First-principles data

r2SCAN run on WPb2 (P6222, hexagonal) finished: cell volume V (9 atoms) = 199.5 Å³
SevenNet-0 (machine-learned potential) run on Hf3Zr2C2N3 (I4mm) finished: cell volume V = 245.7 Å³, number of atoms in the cell = 20, volume per atom = 12.28 Å³
HISS run on CuCo2Al3 (I4/mmm) finished: cell volume V (Z = 4) = 277.0 Å³, volume per atom = 11.54 Å³
PBE run on Rh (rhodium) (Fm-3m, cubic) finished: cell volume V = 56.81 Å³, number of atoms in the cell = 4
PBEsol run on Al4MnPd5 (P4/mmm, tetragonal) (remark: not the ground state) finished: cell volume V = 141.4 Å³, number of formula units Z = 1, volume per atom = 14.14 Å³
PBEsol run on orthorhombic cadmium titanate (Pnma, orthorhombic) finished: cell volume V = 218.8 Å³, number of formula units Z = 4
PET-MAD-S 1.6 (machine-learned potential) run on Pb7S6Se (R-3, rhombohedral) finished: cell volume V (hexagonal axes) = 1141 Å³, number of formula units Z = 3
r²SCAN+rVV10 run on Co2FeRuS5 (P21, monoclinic) finished: cell volume V = 523.1 Å³, number of atoms in the cell = 36
MACE-MPA-0 (machine-learned potential) run on Sc2CrC2 (C2/m) finished: cell volume V = 269.3 Å³, number of atoms in the cell = 20
r2SCAN run on Mn5O8 (C2/m, monoclinic) finished: cell volume V (Z = 2) = 267.8 Å³, volume per atom = 10.30 Å³
SevenNet-0 (machine-learned potential) run on TiWCoAl3 (Amm2) (remark: doubtful: it relaxed to a cell whose proportions differ from the given one's by over 8%) finished: cell volume V (12 atoms) = 172.2 Å³
PET-OMat-S (machine-learned potential) run on LaIrC2 (Cmcm) finished: cell volume V (Z = 4) = 234.2 Å³
r2SCAN run on HfN (hafnium nitride) (P63/mmc, hexagonal) finished: cell volume V (16 atoms) = 185.8 Å³
SG4 run on TiTaSi (I4/mmm, tetragonal) finished: cell volume V (Z = 4) = 194.9 Å³
HSE06 run on Sn2Pb5Si (R3m, rhombohedral) finished: cell volume V (hexagonal axes) = 888.1 Å³, number of formula units Z = 3, volume per atom = 37.01 Å³
r2SCAN run on Li2Mg3Si2 (R3m, rhombohedral) finished: cell volume V (hexagonal axes) = 383.9 Å³, number of atoms in the cell = 21
HSE06 run on PbBeZnSe3 (P3m1, trigonal) finished: cell volume V (6 atoms) = 150.1 Å³
r2SCAN run on Sc2CoZn3 (R-3m, rhombohedral) finished: cell volume V (hexagonal axes, Z = 3) = 283.5 Å³
HSE06 run on In3BO6 (Pnma, orthorhombic) finished: cell volume V = 463.6 Å³, number of formula units Z = 4
PBEsol run on Fe4Co4SiGe3 (P-1, triclinic) finished: cell volume V = 269.2 Å³, number of atoms in the cell = 24
r2SCAN run on Ti3Cu (P4/mmm, tetragonal) finished: cell volume V = 62.72 Å³, number of formula units Z = 1
r2SCAN run on Li2CuAs (P63/mmc, hexagonal) finished: cell volume V (Z = 2) = 124.2 Å³
HISS run on TaCuSn (P63/mmc, hexagonal) finished: cell volume V (Z = 2) = 100.5 Å³, volume per atom = 16.75 Å³
PET-MAD-S 1.6 (machine-learned potential) run on Ag9GaSn2 (P-3m1, trigonal) finished: cell volume V = 220.8 Å³, number of atoms in the cell = 12, volume per atom = 18.40 Å³